At the GGA-PBE level, InPb2Te [R-3m] shows a magnetization M of 0.00 μ_B/atom. At the HSE06 level, Br6Cs2SnSr [I4/m] shows a computed E_gap of 4.00 eV. According to r²SCAN, BeHfF6 [P1] (remark: without LO-TO splitting) has a top zone-centre optical mode of 805 cm^-1. According to r²SCAN, Au2HgP2 [Cmcm] has a heat of formation of -0.20 eV per atom. According to HSEsol, ordered AlP0.5Sb0.5 [Pm] has a computed E_gap of 1.25 eV. According to r²SCAN, AlGa2Li [P4/mmm] has a crystallographic density D_x of 4.58 g/cm3, an E_hull (compound itself excluded from the hull) of 65 meV per atom, a crystal binding energy relative to isolated atoms of 2.86 eV per atom and a DOS at E_F of 0.28 per eV per atom. At the r2SCAN+U level, Mn2O5P [C2/c] shows a spin polarisation of the current along its most favourable direction of 0.0 %, a maximum altermagnetic splitting ΔE_max of 0.00 eV, an average altermagnetic spin splitting of 0.000 eV and a stabilization energy of the best altermagnetic state over the best non-altermagnetic state of -0.2 meV per magnetic atom. According to HSE06, ClRhSe [P63mc] has a computed minimum direct energy gap of 2.57 eV. At the PET-OMat-S (machine-learned potential) level, Al2AsGaP2 [Cm] shows a Voigt–Reuss–Hill shear modulus of 44.94 GPa, a Hill-averaged Young's modulus of 112.2 GPa, a ν (Hill average) of 0.248, a Vickers hardness (empirical model) of 6.786 GPa, a polycrystalline longitudinal elastic wave velocity v_l of 6.359 km s⁻¹ and a S-wave velocity of the polycrystalline material of 3.680 km s⁻¹. According to r²SCAN, FeIr4Rh [P4/mmm] has a maximum local magnetic moment of 3.01 μ_B, a μ_0M_s of 0.00 T, an absolute spin polarisation at the Fermi level of 0.0 % and an energy advantage of parallel spin alignment over the best alternative arrangement of -107 meV per magnetic atom. According to r²SCAN, Al3Gd2Si [R-3m] has a volume of 19.6 Å³ per atom. At the GGA-PBEsol level, 3R-CuO2Y (remark: doubtful: it relaxed to a cell whose proportions differ from the given one's by over 8%) shows a volume of 15.1 Å³ per atom. According to PBEsol+DMFT at 600 K, MnB2O4 [Pbcn] (double counting: following, kelvin: 600) has a minimum of the magnetic-ion character at the VBM and at the CBM (DMFT, 0 if gapless or if the gap is set by a wide band) of 2 % and an average long-lived magnetic moment of the Mn atoms from DMFT of 4.9 μ_B. At the r2SCAN+rVV10 level, Ge2K2O8Te [C2/m] shows a heat of formation of -1.65 eV per atom. At the AM05 level, AlCNbO [P3m1] (in the AlNbCN lattice) shows a computed E_gap of 0.00 eV. According to r²SCAN, CoHf5In3 [P63/mcm] has a magnetization M of 0.11 μ_B/atom. According to r2SCAN+rVV10, CGe3Hf3Nb2 [P63/mcm] has a volume of 16.0 Å³ per atom. At the r²SCAN level, CsLiO4W [I-4] shows a heat of formation of -2.35 eV per atom. According to r²SCAN, CuP3Si4 [Amm2] has a crystallographic density D_x of 3.03 g/cm3, an E_hull (compound itself excluded from the hull) of 20 meV per atom and a crystal binding energy relative to isolated atoms of 4.28 eV per atom. At the HSE06 defect energies with PBEsol spin-orbit shift level, GaSe, doped with 10^17 cm⁻³ Cd, grown at 900 °C with anion share 1 shows an acceptor level above the valence band maximum of 0.256 eV. According to r2SCAN+rVV10, LiTlTeCl6 [P312] has a crystallographic density D_x of 3.53 g/cm3, an E_hull (compound itself excluded from the hull) of 39 meV per atom and a crystal binding energy relative to isolated atoms of 2.77 eV per atom. At the r2SCAN+rVV10 level, BiNbS2 [P-6m2] shows a magnetization M of 0.00 μ_B/atom. At the GGA-PBEsol level, antifluorite Na2Se shows a lowest ω_opt(Γ) (< 0 if imaginary) of 158.9 cm^-1, a mean κ_lat (T = 300 K) of 4.269 W m⁻¹ K⁻¹ and a mean κ_lat of the monoisotopic crystal at T = 300 K of 4.315 W m⁻¹ K⁻¹. According to PBEsol0, LiRbSe [P4/nmm] (in the RbLiS lattice) has a computed minimum direct band gap of 4.642 eV.